Ca₂YHfSb₄ [P2/m, #10]
functional: r2SCAN+rVV10
DOS at the Fermi level (SOC included): 0.28 per eV per atom

V₄GeC₂Sb [P-6m2, #187]
functional: r2SCAN
DOS at the Fermi level (SOC included): 0.45 per eV per atom

TaFeGe [Pnma, #62]
functional: r2SCAN
DOS at the Fermi level (SOC included): 0.44 per eV per atom

Ru₂TaSi [I4/mmm, #139]
functional: r2SCAN
DOS at the Fermi level (SOC included): 0.38 per eV per atom
atomization energy per atom with SOC: 6.65 eV/atom

aurostibite (AuSb₂)
functional: r2SCAN
DOS at the Fermi level (SOC included): 0.43 per eV per atom

Ca₂Pt₄Zn₅ [Fmmm, #69]
functional: r2SCAN
DOS at the Fermi level (SOC included): 0.23 per eV per atom
atomization energy per atom with SOC: 3.58 eV/atom

WMo₅Al₂ [P-4m2, #115]
functional: r2SCAN
DOS at the Fermi level (SOC included): 0.44 per eV per atom

Ba₄PtSn [C2/c, #15]
functional: r2SCAN
DOS at the Fermi level (SOC included): 0.61 per eV per atom